{"formula": "LuGaO3", "sg": "Imma", "xc": "r2SCAN meta-GGA", "unit cell volume [Å³]": 218.1, "number of formula units Z": 4}
{"formula": "MnPd5", "sg": "P4/mmm", "xc": "r2SCAN meta-GGA", "remark": "not the ground state", "unit cell volume (Z = 1) [Å³]": 89.66, "volume per atom [Å³]": 14.94}
{"formula": "sulvanite Cu3VS4", "sg": "P-43m", "xc": "DFT (PBE)", "unit cell volume [Å³]": 160.6, "number of formula units Z": 1}
{"formula": "Co2 Mn1 Sn1", "sg": "#225", "xc": "revPBE", "unit cell volume [Å³]": 218.9, "number of atoms in the cell": 16}
{"formula": "Cr1 N2 Nb2 W1", "sg": "#99", "xc": "DFT (PBE)", "unit cell volume [Å³]": 71.39, "number of formula units Z": 1}
{"formula": "Mg2Pt5Zn3", "sg": "Cmmm", "xc": "r2SCAN meta-GGA", "unit cell volume [Å³]": 291.8, "number of formula units Z": 2, "volume per atom [Å³]": 14.59}
{"formula": "C4 Eu1 Zr1", "sg": "#12", "xc": "SevenNet-0 (machine-learned potential)", "remark": "doubtful: it relaxed to a cell whose proportions differ from the given one's by over 8%", "unit cell volume [Å³]": 164.6, "number of atoms in the cell": 12, "volume per atom [Å³]": 13.72}
{"formula": "In2 N5 Sc2 Y1", "sg": "#8", "xc": "MACE-MPA-0 (machine-learned potential)", "unit cell volume (20 atoms) [Å³]": 255.3}
{"formula": "La12 Ni6 Si1", "sg": "#204", "xc": "r2SCAN meta-GGA", "unit cell volume [Å³]": 1040, "number of atoms in the cell": 38}
{"formula": "ScTi4In5", "sg": "P4/mmm", "xc": "r2SCAN+D3(BJ)", "unit cell volume (Z = 1) [Å³]": 191.8, "volume per atom [Å³]": 19.18}
{"formula": "wurtzite HgTe", "xc": "r2SCAN meta-GGA", "unit cell volume [Å³]": 142.5, "number of formula units Z": 2}
{"formula": "Co1 U1", "sg": "#199", "xc": "r2SCAN meta-GGA", "unit cell volume [Å³]": 245.1, "number of atoms in the cell": 16}
{"formula": "Cu4 Rh3", "sg": "#139", "xc": "r2SCAN meta-GGA", "unit cell volume (Z = 2) [Å³]": 175.6}
{"formula": "Ba2 O6 Ti1 U1", "sg": "#71", "xc": "r2SCAN+U", "unit cell volume [Å³]": 299.6, "number of atoms in the cell": 20, "volume per atom [Å³]": 14.98}
{"formula": "K2 N2 Rh1", "sg": "#164", "xc": "r2SCAN meta-GGA", "unit cell volume [Å³]": 113.0, "number of formula units Z": 1}
{"formula": "Al1 S4 Y5", "sg": "#87", "xc": "r2SCAN meta-GGA", "unit cell volume [Å³]": 448.8, "number of formula units Z": 2}